DFT (r2SCAN) predicts that NiMoF₆ (R3̄, #148) has an elastic Debye temperature θ_D of 363.5 K.

DFT-PBEsol gives YSc₂Si₄ (Immm, #71) an elastic Debye temperature θ_D of 529.3 K.

hybrid DFT (HSE06) predicts that TiRu₂IrAl₂ (Cmmm, #65) has an elastic Debye temperature θ_D of 509.2 K.

MACE-MPA-0 (machine-learned potential) gives CuCoBr₂I₂ (P1, #1) an elastic Debye temperature θ_D of 98.97 K.